I4/mmm In(110) on Fmmm Cs2P3(111)
functional: r2SCAN+rVV10
shortest nearest-neighbour distance across the interface: 2.81 Å
dipole-induced potential shift at the interface: 1.83 eV

Ca3SiO (100) covered by SrSn (111)
functional: r2SCAN+rVV10
shortest nearest-neighbour distance across the interface: 2.93 Å
dipole-induced potential shift at the interface: 1.35 eV

GaAs (110) covered by Nb (110)
functional: r2SCAN+rVV10
shortest nearest-neighbour distance across the interface: 2.59 Å
dipole-induced potential shift at the interface: 0.263 eV

P63/mmc Mg(10-11) on Fddd Ag2SO4(011)
functional: r2SCAN+rVV10
shortest nearest-neighbour distance across the interface: 2.01 Å
dipole-induced potential shift at the interface: -0.230 eV

InSb (110) covered by BaAu2O4 (112)
functional: r2SCAN+rVV10
shortest nearest-neighbour distance across the interface: 1.96 Å
dipole-induced potential shift at the interface: 0.614 eV

LaBr3 (10-11) covered by TiAlN2 (001) [rock salt (100)]
functional: r2SCAN+rVV10
shortest nearest-neighbour distance across the interface: 2.72 Å
dipole-induced potential shift at the interface: -2.28 eV

AlSb (100) covered by Mo (100), coincidence cell 2
functional: r2SCAN+rVV10
shortest nearest-neighbour distance across the interface: 2.61 Å
dipole-induced potential shift at the interface: -1.22 eV

TiO2 (112) (I41/amd) covered by Cu3VS4 (100)
functional: r2SCAN+rVV10
shortest nearest-neighbour distance across the interface: 1.87 Å